r2SCAN+rVV10 run on C6H20BGaO (space group P-1) finished: elastic constant C24 = 0.0 GPa, elastic constant C25 = 0.7 GPa, elastic constant C26 = 1.3 GPa, elastic constant C34 = -0.2 GPa, elastic constant C35 = 0.8 GPa, elastic constant C36 = -0.5 GPa
r2SCAN run on Pd6CuGa2 (space group P42/mnm) finished: elastic constant C11 = 275 GPa, elastic constant C12 = 114 GPa, elastic constant C13 = 144 GPa, elastic constant C33 = 231 GPa, elastic constant C44 = 57.9 GPa, elastic constant C66 = 14.0 GPa
r2SCAN run on BaRh6Sb4 (space group P-6m2) finished: elastic constant C11 = 217 GPa, elastic constant C12 = 113 GPa, elastic constant C13 = 116 GPa, elastic constant C33 = 213 GPa, elastic constant C44 = 57.6 GPa
r2SCAN+rVV10 run on C11H10Cu2I2N2S (space group P-1) finished: elastic constant C44 = 5.8 GPa, elastic constant C55 = 9.3 GPa, elastic constant C66 = 6.3 GPa, elastic constant C14 = 2.9 GPa, elastic constant C15 = 16.9 GPa, elastic constant C16 = 4.4 GPa